cubic GaIn3P4 (P-43m) by an optimally tuned hybrid (PBE-based, with a spin-orbit correction) → calculated excess of the least direct gap over the band gap, by the optimally tuned hybrid 0.00 eV
hexagonal Cl6Li3Sc (P63/mcm) by an optimally tuned hybrid (PBE-based) → calculated excess of the least direct gap over the band gap, by the optimally tuned hybrid 0.00 eV, tuned share of exact exchange at short range 46.5 %, spread of the Wannier function that it's tuned on 1.33 Å²
Cu2MgSiS4 (Pmn21) by an optimally tuned hybrid (PBE-based, with a spin-orbit correction) → calculated excess of the least direct gap over the band gap, by the optimally tuned hybrid 0.00 eV
orthorhombic Ag2MgS4Si (Pmn21) by an optimally tuned hybrid (PBE-based, with a spin-orbit correction) → calculated excess of the least direct gap over the band gap, by the optimally tuned hybrid 0.00 eV
orthorhombic As5Cd2Ga4InS5Zn3 (Pmm2) by an optimally tuned hybrid (PBE-based, with a spin-orbit correction) → calculated excess of the least direct gap over the band gap, by the optimally tuned hybrid 0.00 eV
tetragonal AsNbO5 (P4/n) by an optimally tuned hybrid (PBE-based, with a spin-orbit correction) → calculated excess of the least direct gap over the band gap, by the optimally tuned hybrid 0.22 eV
hexagonal WSe2 (tungsten diselenide) (P63/mmc) by an optimally tuned hybrid (PBE-based, with a spin-orbit correction) → calculated excess of the least direct gap over the band gap, by the optimally tuned hybrid 0.72 eV